{"formula": "Ag2PdCl6", "sg": "Pnnm", "xc": "DFT-r2SCAN", "unit cell volume [Å³]": 437.0, "number of atoms in the cell": 18}